Simulation summary

- silver bismuth telluride (Ag3BiTe3) (space group R-3): r2SCAN+rVV10 DOS-weighted average of E − E_VBM over occupied Te 5s states -11.04 eV, 5p-projected electron count per Te site in the occupied bands 4.6, DOS-weighted average of E − E_VBM over occupied Te 5p states -2.52 eV
- KNa2GaI4 (space group P2/m): r2SCAN+rVV10 DOS-weighted average of E − E_VBM over occupied I 5p states -1.63 eV
- Cs4GeSb2Cl12 (space group R-3m): r2SCAN+rVV10 DOS-weighted average of E − E_VBM over occupied Sb 5s states -8.25 eV, 5p-projected electron count per Sb site in the occupied bands 2.0, 3p-projected electron count per Cl site in the occupied bands 5.5, DOS-weighted average of E − E_VBM over occupied Cl 3p states -3.42 eV
- cobalt thiogallate (space group I-42m): r2SCAN meta-GGA DOS-weighted average of E − E_VBM over occupied S 3p states -2.93 eV
- TiGeSe4 (space group Cmc21): r2SCAN+rVV10 DOS-weighted average of E − E_VBM over occupied Se 4p states -3.40 eV
- silver antimony diselenide (space group C2/c): r2SCAN+rVV10 DOS-weighted average of E − E_VBM over occupied Se 4p states -3.24 eV
- sodium cadmium indium chloride (NaCdInCl6) (space group P-31c): r2SCAN+rVV10 DOS-weighted average of E − E_VBM over occupied Cl 3p states -1.21 eV
- silver beryllium tin selenide (Ag2BeSnSe4) (space group I-4): r2SCAN+rVV10 DOS-weighted average of E − E_VBM over occupied Se 4p states -2.94 eV
- KPbAsCl6 (space group P312): r2SCAN+rVV10 DOS-weighted average of E − E_VBM over occupied As 4s states -8.93 eV, 4p-projected electron count per As site in the occupied bands 2.2, 3p-projected electron count per Cl site in the occupied bands 5.5, DOS-weighted average of E − E_VBM over occupied Cl 3p states -1.92 eV
- cesium strontium plutonium bromide (CsSrPuBr6) (space group P-31c): r2SCAN+U DOS-weighted average of E − E_VBM over occupied Br 4p states -1.91 eV